crystal; symmetry; case; functional; result
CaMg₇Al₅; Imm2; -; DFT-r2SCAN; enthalpy of formation -0.1 eV atom⁻¹
RbNbBr3Cl3; R3m; -; r2SCAN+rVV10; "ab-plane hole mass 1.4 mₑ; effective mass of holes in the c direction 2.4 mₑ"
Ti₆WAl₅; Cmmm; -; DFT-r2SCAN; "ħω_p (intraband, unscreened) 2.78 eV; lowest of the three principal unscreened plasma energies 2.39 eV; position of the lowest plasmon resonance 17.11 eV; opaque-surface solar absorptance α_sol 42 %; T_vis of a 10 nm film 20 %; spectral extent of optical hyperbolicity 0.00 eV"
AuZn; I4₁/amd; -; DFT-r2SCAN; interband ε_2 averaged over 800–2500 nm 27
KV(HPO₃)₂; Cmc2₁; neutral P vacancy defect, site 4a at 0 0.5 0.85, P-rich; r2SCAN+U; formation enthalpy 4.0 eV
Mg₀.₂₅Cd₀.₇₅Te/Mg₀.₇₅Cd₀.₂₅Te interface, (001) orientation, at the in-plane lattice constant of Hg₀.₃₁₂₅Cd₀.₆₈₇₅Te; -; -; HSE06 + SOC; "ΔE_c (second layer relative to the first layer) 0.461 eV; ΔE_v (first layer relative to the second layer) 0.325 eV; theoretical band gap E_g of the first layer 1.641 eV; theoretical band gap E_g of the second layer 2.426 eV"
BaCdOS; P6₃mc; bands: hse06, direction: fastest, kelvin: 300, field: 100, length: 50; ensemble Monte Carlo (on r2SCAN's valleys corrected by HSE06); "electron peak velocity v_peak 1.82 10⁷ cm/s; electric field to reach 90% of the maximum electron drift velocity 150 kV/cm; electric field at peak electron drift velocity 200 kV/cm; electron drift velocity reduction from E_peak to 2E_peak 33 %; electron drift velocity under an applied field of 100 kV/cm 1.21 10⁷ cm/s; average carrier energy for electrons under a 100 kV/cm applied field 0.074 eV"
antifluorite dimagnesium germanide; -; electron carriers; HSE06 + SOC; "(PF/τ)_max (300 K) 7.6 ×10¹⁰ W/(m K² s); (PF/τ)_max (600 K) 32 ×10¹⁰ W/(m K² s); (PF/τ)_max (900 K) 70 ×10¹⁰ W/(m K² s)"